Y₁₅CoO₁₆(O₂)₈ in #8; r²SCAN; shear modulus G: 56 GPa; E-modulus: 150 GPa
Na₆Hf₂O₇ in #2; r²SCAN; shear modulus G: 54.9 GPa; E-modulus: 136 GPa; Poisson ratio: 0.23; ρ_calc: 5.21 g/cc; bulk modulus −V(∂P/∂V): 84.0 GPa; universal anisotropy: 0.44
BaLaMg2Ru in P4/mmm; r²SCAN; shear modulus G: 21.9 GPa; E-modulus: 55.3 GPa; Poisson ratio: 0.27; ρ_calc: 4.70 g/cc; bulk modulus −V(∂P/∂V): 37.0 GPa; universal anisotropy: 1.7
Ga4SnSb2Se in I-42m; r2SCAN+rVV10; shear modulus G: 31 GPa; E-modulus: 79 GPa
famatinite-type InGa3P4 in I-42m; r²SCAN; shear modulus G: 50 GPa; E-modulus: 125 GPa
NiV₂S₄ in #164; r2SCAN+U+rVV10; shear modulus G: 33 GPa; E-modulus: 79 GPa
HfVSi in P4/nmm; r²SCAN; shear modulus G: 80 GPa; E-modulus: 207 GPa
Sc₂AlB₂ in #65; r²SCAN; shear modulus G: 119 GPa; E-modulus: 273 GPa; Poisson ratio: 0.15; ρ_calc: 3.41 g/cc; bulk modulus −V(∂P/∂V): 127 GPa; universal anisotropy: 0.78